Simulation summary

ZnWSe4 (C2/c) by r²SCAN+rVV10 => average Se-site bond length (first coordination sphere) 2.500 Å